{"compound": "Tl₃Pb₂NpTe₆", "space_group": "C2/m, No. 12", "method": "r2SCAN+rVV10", "calculated E_gap with SO coupling [eV]": 0.00}
{"compound": "ZnSn₀.₈₇₅Si₀.₁₂₅As₂", "space_group": "I4̄2d, No. 122", "system": "random substitutional alloy", "method": "HSE06", "calculated E_gap with SO coupling [eV]": 0.81}
{"compound": "Sr₂Cu₄AgSb₃", "space_group": "P4̄m2, No. 115", "method": "HSE06", "calculated E_gap with SO coupling [eV]": 0.00}
{"compound": "HfZrCu₃", "space_group": "Cmcm, No. 63", "method": "r2SCAN", "calculated E_gap with SO coupling [eV]": 0.00}